Compound  Symmetry  Case  Theory  Electronic specific heat coefficient [mJ/(mol K²)]
monoclinic YMn3Ga9  #12  +3% strain applied along the [001] axis  PBEsol+DMFT  60.48
tetragonal Rh5Ni  #123  -2% strain applied along the [001] axis  PBEsol+DMFT  27.252
L12 Ni3Ge  Pm-3m  -  PBEsol+DMFT  7.832
cubic ScNbCo4  #216  +2% (110) biaxial strain  PBEsol+DMFT  26.016
orthorhombic Hf3Mn5Zn2  #38  -  PBEsol+DMFT  56.13
Pd8InGa2  Immm  (001) surface, 6.1 Å film  PBEsol+DMFT  11.49
rhombohedral RhSb3S8  #166  -  PBEsol+DMFT  13.02
trigonal Ir2CoNiSi2  #156  -  PBEsol+DMFT  11.244